[MACE-MPA-0+D3(BJ) (machine-learned potential)] SiSbTe3 (space group R-3): conventional cell volume (hexagonal axes, 30 atoms) = 930.5 Å³
[r2SCAN+rVV10] Ge₂Sc₂Se₅ (space group P3̄m1): conventional cell volume = 210.5 Å³, number of atoms in the cell = 9
[DFT (r2SCAN)] ScV₂O₄ (space group R3m): conventional cell volume (hexagonal axes, 84 atoms) = 945.8 Å³
[DFT (r2SCAN)] Fe₄Co₈Ga₃Si (space group R3̄m): conventional cell volume (hexagonal axes, 48 atoms) = 541.4 Å³, volume per atom = 11.28 Å³
[PET-OMat-S (machine-learned potential)] WSO₆ (space group P4mm) (remark: doubtful: it relaxed to a cell whose proportions differ from the given one's by over 8%): conventional cell volume = 98.66 Å³, number of formula units Z = 1
[DFT (r2SCAN)] CuMo₅ (space group Cmmm): conventional cell volume (12 atoms) = 182.2 Å³
[DFT (r2SCAN)] LiF (space group Pm-3m): conventional cell volume = 15.94 Å³, number of atoms in the cell = 2, volume per atom = 7.970 Å³
[r2SCAN+U] Cs₂KV₃F₁₂ (space group P1̄): conventional cell volume (Z = 1) = 302.8 Å³
[DFT-PBEsol] RbCu3S2 (space group C2/m): conventional cell volume (24 atoms) = 431.0 Å³
[DFT (LDA)] UO₂H₂ (space group R3̄m): conventional cell volume (hexagonal axes, 15 atoms) = 210.9 Å³
[DFT (r2SCAN)] Ba₃Si₆O₁₂N₂ (space group P3̄): conventional cell volume = 317.9 Å³, number of formula units Z = 1, volume per atom = 13.82 Å³
[r2SCAN+D3(BJ)-ATM] BaSrLa₄Ca₂O₁₀ (space group I422): conventional cell volume = 587.7 Å³, number of formula units Z = 2
[r2SCAN+rVV10] Pt₂GeSiTe₂ (space group P2₁): conventional cell volume = 242.4 Å³, number of atoms in the cell = 12
[DFT-PBE] Na₃CO₂I₃ (space group C2/m): conventional cell volume (Z = 2) = 549.9 Å³
[DFT (r2SCAN)] LaPd₂As₂ (space group Fmmm): conventional cell volume (20 atoms) = 391.7 Å³
[Buckingham (force field)] brookite TiO₂: conventional cell volume = 253.6 Å³, number of atoms in the cell = 24
[SevenNet-l3i5 (machine-learned potential)] MgSi2O5 (space group Cmcm): conventional cell volume = 313.1 Å³, number of atoms in the cell = 32
[r2SCAN+D3] B2 ScIr (space group Pm-3m): conventional cell volume = 32.64 Å³, number of formula units Z = 1
[DFT-PBE] orthorhombic BaSiO₃: conventional cell volume = 331.2 Å³, number of atoms in the cell = 20
[DFT-PBEsol] In₃Al₃N₅As (space group Cm): conventional cell volume (24 atoms) = 347.5 Å³
[DFT-PBEsol] cubic Na₃SbSe₄: conventional cell volume = 405.9 Å³, number of atoms in the cell = 16
[DFT-PBE] Rb2VF6 (space group I4/mmm): conventional cell volume = 338.2 Å³, number of formula units Z = 2, volume per atom = 18.79 Å³
[rev-vdW-DF2] ScBN2 (space group C2/m): conventional cell volume = 147.1 Å³, number of formula units Z = 4
[DFT-PBE] TiZrO₄ (space group Pc): conventional cell volume = 134.3 Å³, number of formula units Z = 2, volume per atom = 11.19 Å³